Calculated properties

With r2SCAN+rVV10, we obtain for a Th (111) (Fm3̄m)/MoO₂ (101̄) (P2₁/c) stack, lattice match 4 a work of separation per unit area of 3.25 J m⁻², a shortest interfacial contact distance of 2.16 angstrom and a contact potential difference Φ(Th) − Φ(MoO₂) of -1.20 eV.
With r2SCAN+rVV10, we obtain for an Ag (111) (Fm3̄m)/B₆P (0001) (R3̄m) stack (remark: this method failed a lab check: work of separation) a work of separation per unit area of 2.35 J m⁻².
With r2SCAN+rVV10, we obtain for a TaC (100) (Fm3̄m)/WN (101̄0) (P6̄m2) stack a work of separation per unit area of 1.25 J m⁻², a shortest interfacial contact distance of 2.36 angstrom and a contact potential difference Φ(TaC) − Φ(WN) of -1.34 eV.
Calculations on a TaRuSb (110) (F4̄3m)/BN (0001) (P6₃/mmc) stack with r2SCAN+rVV10 yield a work of separation per unit area of 0.48 J m⁻², a shortest interfacial contact distance of 2.39 angstrom and an interface dipole barrier of 0.79 eV.
Calculations on a BP (111)B (F4̄3m)/SnSe₂ (0001) (P3̄m1) stack with r2SCAN+rVV10 yield a work of separation per unit area of 0.910 J m⁻², a shortest interfacial contact distance of 2.10 angstrom and an interface dipole barrier of -0.145 eV.
Calculations on Cu (111) on a CuAl2-type Ta₂Si (101) substrate with r2SCAN+rVV10 yield an interface separation energy of 3.66 J m⁻², a work of adhesion (capped at twice the metal surface energy) of 3.66 J m⁻², a contact angle of 13 deg and an equilibrium interface separation d_eq of 1.76 angstrom.
Calculations on a BaTe (100) (Fm3̄m)/Bi₄Si₃O₁₂ (100) (I4̄3d) stack with r2SCAN+rVV10 yield a work of separation per unit area of 0.71 J m⁻², a shortest interfacial contact distance of 2.48 angstrom and an interface dipole barrier of -0.59 eV.
With r2SCAN+rVV10, we obtain for Pm-3m HoRh(110) on P63/mmc Ru(10-11), fit 3 a work of separation per unit area of 4.14 J m⁻², a shortest interfacial contact distance of 2.56 angstrom and a contact potential difference Φ(HoRh) − Φ(Ru) of -1.24 eV.